With EAM (force field), we obtain for WTi3 in P2/m a volume of the conventional unit cell (Z = 1) of 69.40 Å³.